First-principles data

Within r²SCAN, MnMoN2 in Pbcm is found to have a heat capacity Cv at 50 K of 7.6 J/(mol K), a heat capacity Cv at 100 K of 26.4 J/(mol K), a heat capacity Cv at 200 K of 56.8 J/(mol K), a heat capacity Cv at 298 K of 74.4 J/(mol K), a heat capacity Cv at 600 K of 92.0 J/(mol K) and a heat capacity Cv at 1000 K of 96.8 J/(mol K).